{"compound": "GaS", "space_group": "I4/mmm", "method": "PET-OMat-S (machine-learned potential)", "volume of the unit cell [Å³]": 147.0, "number of formula units Z": 4}
{"compound": "Ge4SSeTe2", "space_group": "Pm", "method": "PBEsol", "unit-cell volume [Å³]": 190.1, "number of atoms in the cell": 8}
{"compound": "pyrite-type magnesium ditelluride", "method": "r2SCAN+rVV10", "unit cell volume (12 atoms) [Å³]": 349.4}
{"compound": "ZnB12O14(OH)10", "space_group": "P2_1/c", "method": "vdW-DF2", "unit-cell volume [Å³]": 885.5, "number of formula units Z": 2}
{"compound": "zinc silicon nitride", "space_group": "R-3m", "method": "PET-OMat-S+D3(BJ) (machine-learned potential)", "cell volume (hexagonal axes) [Å³]": 102.7, "number of formula units Z": 3, "volume per atom [Å³]": 8.555}
{"compound": "Tl2SbBi", "space_group": "P-4m2", "method": "PBE", "volume of the conventional unit cell [Å³]": 164.2, "number of formula units Z": 1}
{"compound": "InGa2AlP4", "space_group": "Cm", "method": "MACE-MPA-0 (machine-learned potential)", "cell volume [Å³]": 357.4, "number of formula units Z": 2}
{"compound": "TbMgGa3", "space_group": "Cmcm", "method": "r2SCAN", "volume of the conventional unit cell [Å³]": 410.8, "number of atoms in the cell": 20}
{"compound": "BST50", "space_group": "Imm2", "method": "SevenNet-l3i5+D3(BJ) (machine-learned potential)", "unit cell volume (20 atoms) [Å³]": 251.5}
{"compound": "Ti2TaC2", "space_group": "C2/c", "method": "PBEsol", "unit cell volume (Z = 4) [Å³]": 243.8, "volume per atom [Å³]": 12.19}
{"compound": "rhombohedral Ba2BiTaO6", "method": "PBE", "cell volume (hexagonal axes) [Å³]": 487.2, "number of formula units Z": 3, "volume per atom [Å³]": 16.24}
{"compound": "InAl4PAs4", "space_group": "R3m", "method": "MACE-MPA-0 (machine-learned potential)", "unit cell volume (hexagonal axes) [Å³]": 714.8, "number of atoms in the cell": 30, "volume per atom [Å³]": 23.83}
{"compound": "CaHe2SnF6", "space_group": "Fm-3m", "method": "PET-MAD-S 1.6 (machine-learned potential)", "volume of the unit cell (Z = 4) [Å³]": 610.3}
{"compound": "mercury telluride", "space_group": "F-43m", "method": "r2SCAN", "volume of the unit cell [Å³]": 284.6, "number of formula units Z": 4}
{"compound": "rutile GeO2", "space_group": "P42/mnm", "method": "r2SCAN", "unit cell volume [Å³]": 55.83, "number of formula units Z": 2}
{"compound": "CoCu3", "space_group": "Cmcm", "method": "MACE-MPA-0 (machine-learned potential)", "conventional cell volume (16 atoms) [Å³]": 188.1}